CsCl-type LiHg [Pm-3m]; r2SCAN meta-GGA; density 9.61 g/cm³; energy above competing phases -39 meV/atom; cohesive energy 1.40 eV/atom; states at Fermi level 0.29 per eV per atom
HoB2C [Pbam, no. 55]; GGA-PBE; density 7.76 g/cm³; energy above competing phases -19 meV/atom; states at Fermi level 0.21 per eV per atom
Rb3Fe2Cl9 [P-3m1]; r2SCAN+U; density 3.09 g/cm³
ordered Mg0.25Cd0.75Se [I-42m, no. 121]; rev-vdW-DF2; density 4.96 g/cm³; energy above competing phases 5 meV/atom